Compound  Symmetry  Theory  in-plane electron effective mass m*$_{ab}$ [mₑ]
trigonal Ru$_2$KCs$_3$O$_8$  P-3m1  r2SCAN meta-GGA  14